1. YSc2N3 [#63]: PET-MAD-S 1.6 (machine-learned potential) cell volume V (24 atoms) 351.0 Å³